Calculated properties

At the r2SCAN + SOC level, electrons in the conduction band of orthorhombic Al<sub>5</sub>O<sub>9</sub>B (space group Cmc2<sub>1</sub>) shows an absolute Seebeck coefficient S(T = 600 K) at doping level N = 1e+18 cm⁻³ of -493 uV/K, an absolute Seebeck coefficient S(T = 600 K) at doping level N = 1e+19 cm⁻³ of -297 uV/K and an absolute Seebeck coefficient S(T = 600 K) at doping level N = 1e+20 cm⁻³ of -123 uV/K.

At the r2SCAN+rVV10 level, the cubic V(110)/hexagonal WC(10-10) interface shows a W<sub>sep</sub> of 7.07 J/m², a shortest interatomic distance across the interface of 1.87 Å and a work function difference (V minus WC) of -0.473 eV.

At the HSEsol+SOC level, TaZn3 (space group P4/mmm) shows an average DOS within approximately ±0.2 eV of the Fermi level of 0.201 states/eV per atom.

According to r2SCAN+rVV10, a two-dimensional structure of tetragonal PbIn<sub>2</sub>F<sub>4</sub> (space group I4/mmm) (1 layer) has a cleavage energy E<sub>cl</sub> of 0.46 J/m².

At the r2SCAN with HSE06 band edges level, a Sn antisite on the Zn site in orthorhombic SnZn<sub>2</sub>O<sub>4</sub> (space group Cmmm) (remark: further charges may be stable) shows a (2+/+) level relative to the valence band maximum of 2.44 eV, a (2+/+) level's depth below the conduction band minimum of 0.05 eV, a (+/0) level relative to the valence band maximum of 2.47 eV and a (+/0) level's depth below the conduction band minimum of 0.01 eV.

At the r2SCAN+D3(BJ) level, monoclinic ReMo<sub>2</sub>SSe<sub>5</sub> (space group Cm) (-0.8% biaxial strain in the (001) plane) shows a lowest zone-centre optic mode frequency (negative when imaginary) of 62.70 cm-1.

At the r2SCAN level, cubic Hf<sub>4</sub>N (space group Pm-3m) shows a N(E<sub>F</sub>) including spin-orbit coupling of 0.87 per eV per atom and an E<sub>coh</sub> with spin-orbit coupling of 6.54 eV/atom.

At the r2SCAN level, orthorhombic ordered In<sub>0.25</sub>Ga<sub>0.75</sub>As<sub>0.5</sub>P<sub>0.5</sub> (space group Pmm2) shows an atomic volume of 22.7 A^3/atom.

At the r2SCAN level, a neutral Sr vacancy in tetragonal MnSrSbF (space group P4/nmm) (Sr-rich) shows a formation enthalpy of 4.54 eV.

At the r2SCAN+U level, rhombohedral PuHgTl<sub>2</sub>Cl<sub>6</sub> (space group R3) shows a net spin moment of 0.40 μB per atom.

At the WC level, a (100)-oriented tetragonal Li<sub>4</sub>OBr<sub>2</sub> surface (space group I4/mmm) (9.7 Å film) shows a calculated bandgap energy of 3.81 eV.

According to r2SCAN+rVV10, trigonal PtCo<sub>2</sub>La<sub>6</sub> (space group P-31m) has a modulus of elasticity in shear of 7.0 GPa, a Young's modulus E of 18.9 GPa, a negative ratio of transverse to axial strain of 0.36, a density ρ of 6.57 g cm⁻³, a bulk modulus −V(∂P/∂V) of 21.2 GPa and a universal anisotropy index (5G_V/G<sub>R</sub> + K<sub>V</sub>/K<sub>R</sub> − 6) of 5.4.

At the r2SCAN level, La4SnCSb (space group Cmcm) shows a ρλ figure of merit along the worst transport axis of 73.8 ×10⁻¹⁶ Ω m² and a current spin polarisation P of 8 %.

According to r2SCAN+rVV10, ZnO-In<sub>2</sub>O<sub>3</sub>-Al<sub>2</sub>O<sub>3</sub> glass (molar ratio 65.8:26.2:8.1) (remark: a learned potential made the glass) has an electronic dielectric constant of 4.13 and a relative permittivity ε<sub>r</sub> (static) of 13.1.

At the SevenNet-l3i5 (machine-learned potential) level, a neutral S antisite on the In site (1-fold site) in triclinic In<sub>2</sub>SiS<sub>3</sub> (space group P-1) (36-atom cell, from the pure elements) (remark: doubtful: it includes the strain energy of another functional's geometry) shows a formation enthalpy of 0.97 eV.

At the r2SCAN level, stannite Cu2CdSnS4 (space group I-42m) shows a density ρ of 4.76 g cm⁻³, an energy relative to competing phases of 6 meV/atom and a cohesive energy E<sub>c</sub> of 3.52 eV/atom. As measured, it has a density of 4.77 g/cm³ (tetragonal, X-ray density).